1. GeSi$_4$C$_5$ (R3m): PET-MAD-S 1.6 (machine-learned potential) unit-cell volume (hexagonal axes) 320.0 Å³, number of atoms in the cell 30